DFT results

trigonal Cd2Zn2S3Se in #156
functional: PBE+D4
cell volume V: 184.9 Å³
number of formula units Z: 1
volume per atom: 23.11 Å³

tetragonal PbSn4Se5 in #139
functional: GGA-PBEsol
cell volume V: 534.1 Å³
number of formula units Z: 2
volume per atom: 26.70 Å³

InAuSe in Cmme
functional: GGA-PBE
cell volume V: 415.9 Å³
number of atoms in the cell: 12
volume per atom: 34.66 Å³

GdMg in P4/mmm
functional: r²SCAN
cell volume V (Z = 1): 56.52 Å³

cubic Mg3HgS4 in #215
functional: LDA
cell volume V (8 atoms): 179.8 Å³

BaMo6Te3S3 in P-6
functional: r²SCAN+rVV10
cell volume V: 322.4 Å³
number of formula units Z: 1
volume per atom: 24.80 Å³

monoclinic ScRhPt2 in #12
functional: HISS
cell volume V (8 atoms): 121.2 Å³

SrMg2PtPb in I4mm
functional: HSE
cell volume V (10 atoms): 254.8 Å³

orthorhombic Ag4CuPd5 in #38
functional: SevenNet-0 (machine-learned potential)
cell volume V (Z = 2): 320.9 Å³

defect chalcopyrite cobalt thiogallate
functional: r²SCAN+rVV10
cell volume V: 284.1 Å³
number of atoms in the cell: 14
volume per atom: 20.29 Å³

cubic NbOsP in #216
functional: GGA-PBEsol
cell volume V (Z = 4): 198.8 Å³
volume per atom: 16.57 Å³

monoclinic AuO in #12
functional: r²SCAN+rVV10
cell volume V (Z = 4): 119.3 Å³

tetragonal MgPt3B in #99
functional: r²SCAN
cell volume V: 73.75 Å³
number of formula units Z: 1

thortveitite-type indium germanate in #12
functional: LDA
cell volume V (22 atoms): 277.6 Å³

rhombohedral Ag6InGa8 in #148
functional: r²SCAN
cell volume V (hexagonal axes): 824.4 Å³
number of formula units Z: 3
volume per atom: 18.32 Å³

rhombohedral ScB6As7 in #146
functional: r²SCAN
cell volume V (hexagonal axes): 648.2 Å³
number of formula units Z: 3

orthorhombic Hf2ZrN in #65
functional: r²SCAN
cell volume V: 141.0 Å³
number of atoms in the cell: 8

CuSeS in Pca21
functional: GGA-PBE
cell volume V (Z = 4): 217.2 Å³
volume per atom: 18.10 Å³

hexagonal Pd4SiGe in #187
functional: MACE-MPA-0 (machine-learned potential)
cell volume V: 89.22 Å³
number of atoms in the cell: 6

CsPd3TlPb4 in P3m1
functional: r²SCAN
cell volume V (9 atoms): 272.2 Å³
volume per atom: 30.24 Å³

tetragonal Ra2HfWO6 in #139
functional: HSE
cell volume V (20 atoms): 288.2 Å³

hexagonal TiCo3B2 in #191
functional: GGA-PBE
cell volume V: 58.80 Å³
number of atoms in the cell: 6
volume per atom: 9.800 Å³

tetragonal LiRhPtAs in #129
functional: r²SCAN
cell volume V (8 atoms): 108.7 Å³

tetragonal MnUNS in #129
functional: r²SCAN+rVV10
cell volume V: 121.3 Å³
number of atoms in the cell: 8

rhombohedral Ce2Ir3Cu in #166
functional: r²SCAN
cell volume V (hexagonal axes, Z = 3): 316.3 Å³
volume per atom: 17.57 Å³

tetragonal WTa3 in #123
functional: GGA-PBEsol
cell volume V (4 atoms): 68.19 Å³

orthorhombic V5GaC2 in #71
functional: r²SCAN
cell volume V: 181.0 Å³
number of formula units Z: 2

hexagonal V4ZnC2S in #187
functional: r²SCAN
cell volume V (Z = 1): 92.16 Å³

rhombohedral FeCuAs2O6 in #146
functional: PET-OMat-S (machine-learned potential)
cell volume V (hexagonal axes, 30 atoms): 392.5 Å³

monoclinic Mg6Sb3As in #8
functional: GGA-PBEsol
cell volume V: 493.0 Å³
number of formula units Z: 2

monoclinic BiNiReO6 in #4
functional: r²SCAN
cell volume V (18 atoms): 265.5 Å³

rhombohedral V6C3N in #146
functional: r²SCAN
cell volume V (hexagonal axes, 30 atoms): 302.7 Å³